First-principles data

With PET-OMat-S (machine-learned potential), we obtain for hexagonal BaGaSi in P-6m2 a maximum zone-centre phonon frequency ω_max of the modelled cell of 322.2 cm-1 and a mixing enthalpy with respect to P-3m1 BaSi2 and P-3m1 BaGa2 of -41.73 meV per atom.
With r2SCAN+rVV10, we obtain for triclinic Na(H2SO4)3(HSO4) in P1 an electron occupation of the 1s subshell per hydrogen atom of 0.4, a DOS-weighted average of E − E_VBM over occupied H 1s states of -8.34 eV, an electron occupation of the 3p subshell per sulfur atom of 1.3, a DOS-weighted average of E − E_VBM over occupied S 3p states of -6.42 eV, an electron occupation of the 2p subshell per oxygen atom of 4.9 and a DOS-weighted average of E − E_VBM over occupied O 2p states of -3.06 eV.
With r2SCAN+rVV10 with HSE06 band edges, we obtain for an In(101) (I4/mmm)/WSe2(0001) (P63/mmc) Schottky contact (remark: this method failed a lab check: a barrier's change between two metals on one substrate) an n-type Schottky barrier height of 0.294 eV and a p-type Schottky barrier height of 1.12 eV.
With r2SCAN, we obtain for tetragonal MgMo4Ir5 in P4/mmm a stiffness coefficient c11 of 570 GPa, a stiffness coefficient c12 of 86.1 GPa, a stiffness coefficient c13 of 187 GPa, a stiffness coefficient c33 of 393 GPa, a stiffness coefficient c44 of 187 GPa and a stiffness coefficient c66 of 102 GPa.
With r2SCAN, we obtain for cubic CaLaMgAl in F-43m a cell volume per atom of 28.5 A^3/atom.
With LDA, we obtain for hexagonal MnO in P63mc (fixed CdO cell) a highest spin moment of any atom of 4.443 μB. In the lab, unstrained MnO (Fm-3m) shows an ordered moment of 4.79 μB (for Mn).
With r2SCAN, we obtain for tetragonal Pt3PbSn5 in P4/nmm a compression modulus of 99 GPa.
With PBEsol, we obtain for fergusonite LuNbO4 in C2/c a wavenumber of the lowest-lying optical phonon at the Brillouin zone centre (negative if imaginary) of 110.5 cm-1, an average ε_∞ of 5.077 and a n_avg (long-wavelength limit, mean over directions) of 2.253.
Calculations on tetragonal HfNb2 in I4/mmm with r2SCAN yield a plasma energy of 5.76 eV, an RMS Fermi velocity of 4.33 ×10⁵ m/s, a ρ·λ of 6.80 ×10⁻¹⁶ Ω m², a smallest principal plasma frequency of 4.57 eV, a max. plasma freq. of 6.28 eV and a resistivity × MFP along the best axis of 5.85 ×10⁻¹⁶ Ω m².
With r2SCAN+rVV10 with HSE06 band edges, we obtain for the point defect Be_Mo in molybdenite (MoS2) in P63/mmc (remark: further charges may be stable) a (−1/0) defect level above the top of the valence band of 0.43 eV, a (−1/0) defect level below the bottom of the conduction band of 1.04 eV, a (−2/−1) defect level above the top of the valence band of 1.14 eV and a (−2/−1) defect level below the bottom of the conduction band of 0.33 eV.
Calculations on GeO2(110) (P42/mnm) grown on YF3(010) (Pnma) with r2SCAN+rVV10 yield a work of separation of 0.82 J/m^2, a minimum interfacial distance of 1.83 Å and a dipole potential step across the interface of 1.25 eV.
Calculations on monoclinic Ba2LaWO6 in C2/m with r2SCAN+U yield an effective hole mass along a direction tilted 14° from the c axis of 3.5 m₀, a m_h* along b of 3.6 m₀ and an effective mass of holes at 14° to the bc-plane normal of 17 m₀.
Calculations on orthorhombic Au3Ag4 in Immm with HSE12s yield a density of states within about 0.2 eV of the Fermi energy of 0.203 states/eV per atom.
With r2SCAN, we obtain for tetragonal HfTa2N in P4/nmm a magnetization M of 0.00 Bohr magnetons per atom.
Calculations on trigonal AgScTe2 in P-3m1 (at T = 300 K) with r2SCAN+rVV10 yield a lattice thermal conductivity (κ_l) along [100] of 1.1 W/mK, a b-direction phonon thermal conductivity k_ph of 1.1 W/mK and a κ_L along c of 0.81 W/mK.
With r2SCAN, we obtain for Li3AlF6 in Pna21 (remark: signs depend on the cell's orientation) a purely electronic Pockels coefficient r23 of -0.02 pm/V, a purely electronic Pockels coefficient r42 of -0.02 pm/V, a purely electronic Pockels coefficient r33 of 0.00 pm/V, a purely electronic Pockels coefficient r13 of 0.00 pm/V and a purely electronic Pockels coefficient r51 of 0.00 pm/V.